Calculated properties

Compound; Space group; Method; Result
orthorhombic H5NCl2; #44; rVV10; unit cell volume (Z = 2) 219.2 Å³
monoclinic ordered CoNiGe0.5Si1.5; #6; SevenNet-0 (machine-learned potential); conventional cell volume (8 atoms) 98.28 Å³
La4Ni3O8; I4/mmm; CHGNet 0.3.0 (machine-learned potential); "unit cell volume 415.1 Å³; number of atoms in the cell 30"
K2CdSiS4; C2; HSEsol; "unit cell volume 435.5 Å³; number of formula units Z 2"
Co7Ni3; Amm2; r2SCAN meta-GGA; volume of the unit cell (20 atoms) 213.8 Å³
monoclinic Zn3Cd3SeTe5; #10; DFT-LDA; cell volume (Z = 1) 284.6 Å³
cubic Zn2TaMg; #225; BEEF-vdW; "unit cell volume 268.5 Å³; number of atoms in the cell 16"
rhombohedral InPd3NiLu; #160; PET-OMat-S (machine-learned potential); "unit cell volume (hexagonal axes) 307.0 Å³; number of formula units Z 3"
tetragonal EuCa3O4; #123; r2SCAN meta-GGA; "conventional cell volume (Z = 1) 115.6 Å³; volume per atom 14.45 Å³"
RbCsPtC2; P3m1; rSCAN; "volume of the unit cell 139.0 Å³; number of atoms in the cell 5"
tetragonal ZrSc2Mg; #123; DFT (PBEsol); "volume of the conventional unit cell 91.38 Å³; number of atoms in the cell 4; volume per atom 22.84 Å³"
Li7Np2N6; Cmmm; r2SCAN meta-GGA; unit-cell volume (30 atoms) 403.5 Å³